First-principles data

CrCu3Al2 [Cmmm] by PBEsol+DMFT => highest long-lived on-site d-electron moment in the paramagnetic (PM) phase 3.716 Bohr magnetons, largest instantaneous d-shell moment m_inst 3.897 Bohr magnetons
RhCdCl6 [R-3] by PBEsol+DMFT => highest long-lived on-site d-electron moment in the paramagnetic (PM) phase 0.431 Bohr magnetons, largest instantaneous d-shell moment m_inst 1.350 Bohr magnetons, effective mass enhancement 1.335
TiZnCu2S2Se2 [C2] by PBEsol+DMFT => highest long-lived on-site d-electron moment in the paramagnetic (PM) phase 0.036 Bohr magnetons, largest instantaneous d-shell moment m_inst 1.484 Bohr magnetons
HfVS4 [P-3m1], Bi substituting for Hf, 1 in 6 by PBEsol+DMFT => highest long-lived on-site d-electron moment in the paramagnetic (PM) phase 1.060 Bohr magnetons, largest instantaneous d-shell moment m_inst 1.975 Bohr magnetons
Ni2CaAs2 [P4/nmm], -4.5% biaxial strain in the (001) plane, other dimensions held by PBEsol+DMFT => highest long-lived on-site d-electron moment in the paramagnetic (PM) phase 0.086 Bohr magnetons, largest instantaneous d-shell moment m_inst 0.983 Bohr magnetons, effective mass enhancement 1.255
CsTiI3 [P63/mmc] by PBEsol+DMFT => highest long-lived on-site d-electron moment in the paramagnetic (PM) phase 1.780 Bohr magnetons, largest instantaneous d-shell moment m_inst 2.052 Bohr magnetons
FeMn3B3C [Pm] by PBEsol+DMFT => highest long-lived on-site d-electron moment in the paramagnetic (PM) phase 1.075 Bohr magnetons, largest instantaneous d-shell moment m_inst 2.163 Bohr magnetons, effective mass enhancement 2.349
MnNi2Ga [P4/mmm] by PBEsol+DMFT => highest long-lived on-site d-electron moment in the paramagnetic (PM) phase 3.501 Bohr magnetons, largest instantaneous d-shell moment m_inst 3.657 Bohr magnetons
Co2YSi2 [I4/mmm] by PBEsol+DMFT => highest long-lived on-site d-electron moment in the paramagnetic (PM) phase 0.122 Bohr magnetons, largest instantaneous d-shell moment m_inst 1.369 Bohr magnetons, effective mass enhancement 1.236
Pd9Ni2S [P4/mmm] by PBEsol+DMFT => highest long-lived on-site d-electron moment in the paramagnetic (PM) phase 0.740 Bohr magnetons, largest instantaneous d-shell moment m_inst 1.046 Bohr magnetons
Al2Co2Si [P-3m1] by PBEsol+DMFT => highest long-lived on-site d-electron moment in the paramagnetic (PM) phase 0.119 Bohr magnetons, largest instantaneous d-shell moment m_inst 1.313 Bohr magnetons, effective mass enhancement 1.266
Fe3Si [Fm-3m], Co_Si, 1 in 8 by PBEsol+DMFT => highest long-lived on-site d-electron moment in the paramagnetic (PM) phase 2.315 Bohr magnetons, largest instantaneous d-shell moment m_inst 2.596 Bohr magnetons
NiAg2CuO4 [P2/m], -1% biaxial strain in the (001) plane by PBEsol+DMFT => highest long-lived on-site d-electron moment in the paramagnetic (PM) phase 1.757 Bohr magnetons, largest instantaneous d-shell moment m_inst 1.821 Bohr magnetons
Ni2Co2Ru [C2/m] by PBEsol+DMFT => highest long-lived on-site d-electron moment in the paramagnetic (PM) phase 0.807 Bohr magnetons, largest instantaneous d-shell moment m_inst 1.637 Bohr magnetons, effective mass enhancement 2.065
MoSi [Cmcm] by PBEsol+DMFT => highest long-lived on-site d-electron moment in the paramagnetic (PM) phase 0.104 Bohr magnetons, largest instantaneous d-shell moment m_inst 1.712 Bohr magnetons, effective mass enhancement 1.117
Zn3Ni12W [P4/mmm], Co_Ni (site 4 of 5), 8.33% Co by PBEsol+DMFT => highest long-lived on-site d-electron moment in the paramagnetic (PM) phase 0.302 Bohr magnetons, largest instantaneous d-shell moment m_inst 1.465 Bohr magnetons
NbV2C2 [R-3m] by PBEsol+DMFT => highest long-lived on-site d-electron moment in the paramagnetic (PM) phase 0.140 Bohr magnetons, largest instantaneous d-shell moment m_inst 1.770 Bohr magnetons, effective mass enhancement 1.206
SnInCuCo3 [P3m1] by PBEsol+DMFT => highest long-lived on-site d-electron moment in the paramagnetic (PM) phase 0.289 Bohr magnetons, largest instantaneous d-shell moment m_inst 1.400 Bohr magnetons, effective mass enhancement 1.662
NiCoW2 [I4/mmm] by PBEsol+DMFT => highest long-lived on-site d-electron moment in the paramagnetic (PM) phase 0.380 Bohr magnetons, largest instantaneous d-shell moment m_inst 1.493 Bohr magnetons, effective mass enhancement 1.447
ordered Zr0.5Ti0.5Te2 [P2/m], +5.4% shear strain between [010] and [100] by PBEsol+DMFT => highest long-lived on-site d-electron moment in the paramagnetic (PM) phase 0.100 Bohr magnetons, largest instantaneous d-shell moment m_inst 1.534 Bohr magnetons, effective mass enhancement 1.096
rock-salt NbC [Fm-3m], +1% biaxial strain in the (110) plane by PBEsol+DMFT => highest long-lived on-site d-electron moment in the paramagnetic (PM) phase 0.063 Bohr magnetons, largest instantaneous d-shell moment m_inst 1.654 Bohr magnetons, effective mass enhancement 1.061
CoCs2SeSF [Cm], +1% uniaxial strain along [11-20] by PBEsol+DMFT => highest long-lived on-site d-electron moment in the paramagnetic (PM) phase 0.068 Bohr magnetons, largest instantaneous d-shell moment m_inst 1.338 Bohr magnetons
TiCsO6Cl [P312], +1.2% biaxial strain in the (0001) plane by PBEsol+DMFT => highest long-lived on-site d-electron moment in the paramagnetic (PM) phase 0.000 Bohr magnetons, largest instantaneous d-shell moment m_inst 1.151 Bohr magnetons
Au3Co2Ti3 [P-62m] by PBEsol+DMFT => highest long-lived on-site d-electron moment in the paramagnetic (PM) phase 0.147 Bohr magnetons, largest instantaneous d-shell moment m_inst 1.632 Bohr magnetons, effective mass enhancement 1.226